First-principles data

With r²SCAN, we obtain for YbRhO3 (Cmcm) a maximum spin moment within an atomic sphere of 0.82 μ_B.